Calculated properties

VSbO5 in P212121 by r2SCAN+U => magnetization M 0.0 μ_B/atom
In2GeBr2I2 in C2/m by r²SCAN (remark: doubtful: it relaxed to a cell whose proportions differ from the given one's by over 8%) => enthalpy of formation -0.6 eV atom⁻¹
NbTa in #25 by BEEF-vdW => enthalpy of formation 0.0 eV atom⁻¹
Cu₁₁Ga₉ in #10 by r²SCAN => plasma energy ħω_p 6.37 eV, rms Fermi velocity ⟨v_F²⟩^(1/2) 10.0 ×10⁵ m/s, product of resistivity and mean free path 12.7 ×10⁻¹⁶ Ω m², smallest principal plasma frequency 4.95 eV, highest plasma frequency ωp in any direction 7.52 eV, figure of merit ρλ along the optimal transport axis 9.54 ×10⁻¹⁶ Ω m²
CuGe₄Sr₂Zn₃ in #115 by r²SCAN => bulk modulus B 68 GPa
AuBHg₂Se₄ in #82 by r²SCAN (remark: without LO-TO splitting) => highest-frequency Γ mode without LO–TO splitting 519 cm^-1
CaCuN in #63 by r²SCAN => Cu 3d electron count per atom (filled states) 9.6, copper 3d band centre (filled states only, valence band top at zero) -3.08 eV, N 2p electron count per atom (filled states) 4.7, nitrogen 2p band centre (filled states only, valence band top at zero) -3.03 eV
Sc6AuAl3 in P21/m by r²SCAN => total ms (with SOC) 1.00 μB per formula unit
C₁₆H₁₄I₂N₂ in #14 by r2SCAN+rVV10 => computed direct band gap 3.12 eV, computed Eg^SOC 3.02 eV
CdGaGeInN₄ in #82, uniaxial [100] strain of -2% by r²SCAN => electron band mass 0.11 m_e
LiMoO₂ in #216 by HSE => enthalpy of formation -1.9 eV atom⁻¹
CoPt₄Zn in #123 by GGA-PBEsol => atomic volume 14 A^3/atom